Computed values

With DFT (r2SCAN), we obtain for orthorhombic TiRuSi [Pnma, orthorhombic] a spectral reflectance R(λ) at 450 nm of 54 %, a spectral reflectance R(λ) at 550 nm of 54 %, a spectral reflectance R(λ) at 633 nm of 54 % and a spectral reflectance R(λ) at 650 nm of 54 %.